DFT results

Within r²SCAN+D4, triclinic (SCl2)(POCl3) (P1) is found to have a cell volume V of 216.2 Å³, a number of formula units Z of 1 and a volume per atom of 27.02 Å³.
tetragonal RbNaGa2Si2 (P4mm) was studied in DFT-PBEsol, where its cell volume V equals 147.3 Å³ and its number of formula units Z equals 1.
cubic KNi4Sb12 (Im-3) was studied in DFT-r2SCAN, where its cell volume V equals 798.0 Å³ and its number of atoms in the cell equals 34.
triclinic Pt2SnVSe6 (P1) was studied in r²SCAN+rVV10, where its cell volume V equals 642.9 Å³, its number of atoms in the cell equals 30 and its volume per atom equals 21.43 Å³.
Within DFT-PBEsol, HgZn4SeTe4 (R3m) is found to have a cell volume V (hexagonal axes, 30 atoms) of 840.3 Å³.
Within r²SCAN+rVV10, monoclinic MnPtSe4 (P2/m) is found to have a cell volume V of 127.4 Å³ and a number of formula units Z of 1.
SnIn6Te10 (R-3m) was studied in r²SCAN+D3(BJ), where its cell volume V (hexagonal axes, 51 atoms) equals 1594 Å³.
tetragonal Ta5Zn (P4/mmm) was studied in DFT-r2SCAN, where its cell volume V (6 atoms) equals 103.7 Å³.
rhombohedral YIn2Te4 (R-3m) was studied in r²SCAN+rVV10, where its cell volume V (hexagonal axes, 21 atoms) equals 752.0 Å³.
Within r²SCAN+rVV10, monoclinic NiIn2Sb3 (C2/c) is found to have a cell volume V (48 atoms) of 1175 Å³.
Ag2ScInS4 (P2221) was studied in MACE-MPA-0 (machine-learned potential), where its cell volume V equals 400.7 Å³, its number of atoms in the cell equals 16 and its volume per atom equals 25.04 Å³.
orthorhombic HfTi2Fe3Al6 (Imm2) was studied in HISS, where its cell volume V equals 322.2 Å³, its number of formula units Z equals 2 and its volume per atom equals 13.43 Å³.
Within DFT-PBEsol, PbSrTi2O6 (P4/mmm) is found to have a cell volume V of 119.7 Å³ and a number of atoms in the cell of 10.
Within rev-vdW-DF2, orthorhombic AlTe3 (Cmcm) is found to have a cell volume V of 489.7 Å³, a number of atoms in the cell of 16 and a volume per atom of 30.61 Å³.
Within PBE+D3(BJ), orthorhombic GaB3N3As (Pmm2) is found to have a cell volume V of 98.15 Å³ and a number of atoms in the cell of 8.
Within DFT-r2SCAN, SrZnF4 (I41/a) is found to have a cell volume V (24 atoms) of 344.9 Å³.